Computed values

r2SCAN meta-GGA predicts that Cr₄CoIr₃ intermetallic (space group I4/mmm) has an average QTAIM charge of Cr of 0.85 e, an average QTAIM charge of Co of -0.21 e and an average QTAIM charge of Ir of -1.07 e.
r²SCAN+U gives LaBi3Cr4O12 (space group Pm) an average Bader volume of La of 16.9 Å³, an average Bader volume of Bi of 16.3 Å³, an average Bader volume of Cr of 7.5 Å³ and an average Bader volume of O of 11.5 Å³.
r2SCAN meta-GGA predicts that Sc₂ZrAs₂ (scandium zirconium arsenide) (space group P4/mbm) has an average QTAIM charge of Sc of 1.46 e, an average QTAIM charge of Zr of 0.74 e and an average QTAIM charge of As of -1.83 e.
r2SCAN meta-GGA gives Sc₂ZnN (scandium zinc nitride) (space group Cmcm) a ratio of the two largest principal plasma energies (smaller/larger) of 0.50, a total solar absorptance of a smooth, flat surface of 50 %, a visible light transmittance of a film 10 nm thick of 36 %, a −Re(ε)/Im(ε) at a wavelength of 633 nm of 0.00, a power reflection coefficient at 633 nm of 50 % and a ΔR between polarizations at 633 nm of 15 points.
HSE12 predicts that Ta₂Mn₂Ir₃Rh intermetallic (space group Fmmm) (remark: without LO-TO splitting) has an ω_max(Γ) of 260 cm⁻¹.
r²SCAN + spin-orbit coupling gives holes in GeSi3O8 (space group P3221) (remark: The holes are so heavy that they may hop rather than move in bands, which the calculation assumes) a 900 K Seebeck coefficient when doped to 1e+18 carriers per cubic centimeter of 888 μV/K, a 900 K Seebeck coefficient when doped to 1e+19 carriers per cubic centimeter of 690 μV/K, a 900 K Seebeck coefficient when doped to 1e+20 carriers per cubic centimeter of 491 μV/K and a 900 K Seebeck coefficient when doped to 1e+21 carriers per cubic centimeter of 293 μV/K.
r2SCAN meta-GGA predicts that Pt₃CrO₈ (platinum chromium oxide) (space group P6₃mc) has a DOS at the Fermi level (SOC included) of 0.15 per eV per atom and an atomization energy per atom with SOC of 4.40 eV per atom.
r²SCANh predicts that TiV2O4 (space group P-1) has a formation enthalpy of -2.9 eV per atom.